DFT results

Cu1 Pt2 Te4 [Cmmm] by r2SCAN+rVV10 -> volume-specific absorption cross-section σ_abs/V of a small sphere in H₂O (400–700 nm) 19 μm²/μm³, volume-specific absorption cross-section σ_abs/V of a small sphere in H₂O (700–1350 nm) 3.8 μm²/μm³
Ti4Ta2Si3C3 [C2/c] by r²SCAN -> volume-specific absorption cross-section σ_abs/V of a small sphere in H₂O (400–700 nm) 14 μm²/μm³, volume-specific absorption cross-section σ_abs/V of a small sphere in H₂O (700–1350 nm) 6.0 μm²/μm³